- orthorhombic SiP [Cmc21]: vdW-DF2 cell volume V 1092 Å³, number of atoms in the cell 48, volume per atom 22.75 Å³
- Zn2Sn2P3Sb [C2, no. 5]: DFT-PBEsol cell volume V (16 atoms) 387.2 Å³, volume per atom 24.20 Å³